Cs2Rb7I9 (space group Amm2) | r²SCAN | unit cell volume (Z = 2): 2089 Å³
MgCdHgS<sub>3</sub> (space group C222<sub>1</sub>) | PBEsol | volume of the conventional unit cell (24 atoms): 581.3 Å³ | volume per atom: 24.22 Å³
Ba<sub>2</sub>MgAu (space group P4/mmm) | BEEF-vdW | conventional cell volume (Z = 1): 148.6 Å³
Ag<sub>5</sub>Al (space group P4/mmm) | HSE06 | cell volume V (Z = 1): 103.6 Å³
BaSrCa<sub>2</sub>N<sub>8</sub> (space group P2) | r²SCAN | unit cell volume: 177.9 Å³ | number of formula units Z: 1
Ga<sub>4</sub>NPAs<sub>2</sub> (space group R3m) | PBEsol | cell volume (hexagonal axes, Z = 3): 458.3 Å³
Ag<sub>3</sub>AsSe<sub>4</sub> (space group P-43m) | HISS | unit-cell volume (8 atoms): 210.8 Å³
Li<sub>3</sub>(CO<sub>3</sub>)F (space group P6<sub>3</sub>mc) | r²SCAN | cell volume: 151.4 Å³ | number of formula units Z: 2
SnGe<sub>6</sub>Pb (space group P3m1) | SevenNet-0 (machine-learned potential) | volume of the conventional unit cell (8 atoms): 223.5 Å³
SnZr<sub>2</sub>Se<sub>3</sub>S<sub>3</sub> (space group P1) | MACE-MPA-0+D3(BJ) (machine-learned potential) | volume of the conventional unit cell (Z = 1): 216.0 Å³
D019 Ni<sub>3</sub>Sn | PET-OMat-S (machine-learned potential) | conventional cell volume: 103.2 Å³ | number of atoms in the cell: 8
YRh3Al (space group Pm-3m) | MS2 | volume of the unit cell (5 atoms): 89.14 Å³
IrNiSi<sub>4</sub> (space group C2/m) | PET-OMat-S (machine-learned potential) | unit cell volume (Z = 2): 174.2 Å³
Zr<sub>6</sub>MnAu<sub>2</sub> (space group P-62m) | r²SCAN | volume of the conventional unit cell (Z = 1): 184.5 Å³
ScGa<sub>2</sub>AlS<sub>6</sub> (space group R3) | SevenNet-l3i5+D3(BJ) (machine-learned potential) | volume of the conventional unit cell (hexagonal axes, 30 atoms): 551.7 Å³
Al<sub>5</sub>PAs<sub>3</sub>Sb (space group Imm2) | r2SCAN+D3(BJ)-ATM | unit cell volume: 466.7 Å³ | number of formula units Z: 2
Sc4TiVPd6 (space group C2/m) | r²SCAN (remark: doubtful) | unit cell volume (Z = 2): 409.8 Å³ | volume per atom: 17.07 Å³
CdMnS<sub>2</sub> (space group Pmm2) | r²SCAN (remark: not the ground state) | unit cell volume (12 atoms): 285.0 Å³ | volume per atom: 23.75 Å³
RbCo<sub>2</sub>F<sub>5</sub> (space group Imma) | PBE+U | conventional cell volume: 508.2 Å³ | number of formula units Z: 4
BaCa2Ti2O7 (space group I4/mmm) | r2SCAN+rVV10 | cell volume (Z = 2): 300.2 Å³
GaAl3N2Sb2 (space group Cmm2) | LDA | unit cell volume: 289.7 Å³ | number of atoms in the cell: 16
Cd2SePo (space group I-42d) | HSE06 | cell volume (Z = 4): 534.6 Å³ | volume per atom: 33.41 Å³
InGaTe<sub>2</sub> (space group Pm) | PET-MAD-S 1.6+D3(BJ) (machine-learned potential) | unit cell volume (8 atoms): 261.5 Å³ | volume per atom: 32.69 Å³
K12BiNb3O16 (space group R3m) | r²SCAN | cell volume V (hexagonal axes, Z = 3): 1595 Å³